First-principles data

Calculations on Ti₂Bi (#139) with r2SCAN meta-GGA yield an a-axis thermal pressure coefficient at 300 K of 1.3 MPa/K, a ∂P_b/∂T at constant strain at 300 K of 1.3 MPa/K and a ∂P_c/∂T at constant strain at 300 K of 3.0 MPa/K.